orthorhombic dicalcium stannide, substitutional lanthanum on the calcium site (LaCa), Wyckoff 4c, x = 0.02, y = 0.25, z = 0.18, in the chemical potential limit that most favors the defect by r2SCAN with HSE06 band edges (remark: further charges may be stable) → formation energy at the VBM for charge state +1 -0.06 eV
Ag(001) on GeO2(100) (rutile structure) by r2SCAN+rVV10 (remark: this method failed a lab check: a work of adhesion's change between two substrates) → interfacial work of separation 0.68 J/m², work of adhesion (limited to the metal's work of cohesion) 0.68 J/m², Young contact angle θY 118 degrees
Ba2SnBiO6 (Fm-3m), neutral Sn-on-Bi antisite, 40-atom cell by TM → density of states within about 0.4 eV of the Fermi energy 0.090 states/eV per atom
orthorhombic Na2HgGaF8 (#65) by r2SCAN + spin-orbit coupling → Hg orbital moment for magnetization along the a axis 0.036 μ_B, Hg orbital moment for magnetization along the c axis 0.144 μ_B
R-3 BiI3(01-12)/I4mm BaSrTi2O6(110) [perovskite (100)] by r2SCAN+rVV10 → interfacial work of separation 0.62 J/m², shortest film–substrate distance 2.37 angstrom, interfacial dipole 1.06 eV
hexagonal CdS (cadmium(II) sulfide) (#186), substitutional cobalt on the cadmium site (CoCd), Wyckoff position 2a at (0, 0, 0), chemical potentials most favourable to the defect by r2SCAN+rVV10 with HSE06 band edges (remark: further charges may be stable) → formation energy at the VBM for charge state +1 -0.01 eV, formation energy at the VBM for charge state 0 0.19 eV, formation energy at the VBM for charge state -1 2.78 eV
orthorhombic AuSb2 (gold diantimonide) (#58) by r2SCAN+rVV10 → ε1 at 633 nm -3.3, imaginary relative permittivity (2nk) at 633 nm 34
Ag2MnSe3S (P63/mmc) by r2SCAN+rVV10 → theoretical density 5.92 g/cm^3, energy above the lowest-energy combination of other phases 216 meV per atom, atomisation energy per atom 3.16 eV per atom, electronic density of states at the Fermi level N(EF) 0.48 per eV per atom
tetragonal Co3Al2Si (#123) by r²SCAN → ε2^inter(0.5 eV) 33, ε2^inter(0.75 eV) 17, ε2^inter(1 eV) 9.9, ε2^inter(1.25 eV) 11, ε2^inter(1.5 eV) 11, ε2^inter(2 eV) 11
tetragonal ordered HfSi0.5Ge0.5O4 (#119) by PET-OMAD-S (machine-learned potential) → isotropic shear modulus μ (Hill approximation) 97.28 GPa, VRH Young's modulus 254.2 GPa, max. Γ phonon freq. (computed cell) 963.7 1/cm, formation energy referenced to the I41/amd phases of HfSiO4 and HfGeO4 6.052 meV per atom, Poisson's ratio from the Hill-averaged bulk and shear moduli 0.307, vL (polycrystal) 6.920 km/s
triclinic KLaIn2I5Cl (#1) by PET-MAD-S 1.6 (machine-learned potential) → softest optical mode frequency at q = 0 (negative if unstable) 21.32 1/cm
AuCu2SiS4 (I-42m) by MGGAC (remark: doubtful: the average over energy may be far from the value at the Fermi level itself, and can even change the other way) → density of states within about 0.4 eV of the Fermi energy 0.534 states/eV per atom
tetragonal YIrSi3 (#107) by r2SCAN + spin-orbit coupling (remark: The undoped crystal's own electrons and holes change the coefficient by 10 μV/K or more up to 10²¹ per cm³ at 300 K, up to 10²¹ at 600 K and up to 10²¹ at 900 K, and the second set's often at heavier doping and lower temperature too. Those values hang on the overlap, and on giving electrons and holes the same relaxation time. HSE06 gives these bands no gap) → thermopower S (undoped, a direction, 300 K) 1 μV K⁻¹, thermopower S (undoped, a direction, 600 K) 1 μV K⁻¹, thermopower S (undoped, a direction, 900 K) 0 μV K⁻¹, Sc (undoped, 300 K) 4 μV K⁻¹, Sc (undoped, 600 K) 8 μV K⁻¹, Sc (undoped, 900 K) 12 μV K⁻¹
NdTb (P-6m2) by r²SCAN → theoretical density 7.27 g/cm^3, electronic density of states at the Fermi level N(EF) 1.19 per eV per atom
TiTa5W2 (I4/mmm) by r²SCAN → total DOS at the Fermi energy calculated with SOC 1.14 per eV per atom, cohesive energy Ec including the spin-orbit interaction 7.20 eV per atom
monoclinic ordered CuBSe1.5S0.5 (#5) by r²SCAN → mean vibrational wavenumber of the Cu sublattice 135 1/cm, mean vibrational wavenumber of the B sublattice 532 1/cm, mean vibrational wavenumber of the Se sublattice 191 1/cm, mean vibrational wavenumber of the S sublattice 321 1/cm
cubic HfNiRhIn (#216), lattice fixed to that of HfRuRhIn by HSE06 → density of states within about 0.2 eV of the Fermi energy 0.555 states/eV per atom, spin polarisation near the Fermi level -17.23 %, max. atomic spin moment ms 0.255 μ_B
sinoite (disilicon dinitride oxide), self-trapped hole polaron by r²SCAN → self-trapping energy 0.26 eV, level position above the VBM 1.13 eV, lattice deformation energy 0.87 eV, barrier height for site-to-site hopping 0.10 eV
monoclinic ZnIn5Ga (#15) by r²SCAN → bulk resistivity times mean free path along the axis where the product is largest 12.5 ×10⁻¹⁶ Ω m²
SrLaRu2Pb2 (P4mm) by r2SCAN+SOC → volume per atom 26.4 A^3/atom
orthorhombic TiO2 (titania) (#62), p-type carriers by r2SCAN + spin-orbit coupling → thermoelectric power at 900 K and a carrier density of 1e+18 cm⁻³ 858 μV K⁻¹, thermoelectric power at 900 K and a carrier density of 1e+19 cm⁻³ 660 μV K⁻¹, thermoelectric power at 900 K and a carrier density of 1e+20 cm⁻³ 462 μV K⁻¹, thermoelectric power at 900 K and a carrier density of 1e+21 cm⁻³ 265 μV K⁻¹
AuBi, thin (110)-oriented layer, thickness of about 10 Å, with substitution of the outermost Au by Ag by optB88-vdW → work function φ 4.52 eV
monoclinic USb2O6 (#12), for T = 600 K by r2SCAN+rVV10 → cubic anharmonic force as a percentage of the harmonic force at classical thermal displacements 22, four-phonon scattering as a percentage of all scattering of heat-carrying phonons 15, percent of lattice heat conduction due to interband phonon tunneling 18
orthorhombic Y3Ni2Ga2 (#57) by r²SCAN → 4p-projected electron count per Ga site in the occupied bands 2.6, occupied Ga 4p band center relative to the Fermi level -2.24 eV